DFT results

crystal	space group	theory	Reuss-averaged bulk modulus at room temperature from r2SCAN with a Hubbard U correction [GPa]
Br8Mn3Na	C2/m, #12	r²SCAN+U+rVV10, Reuss's bound at 300 K	13.9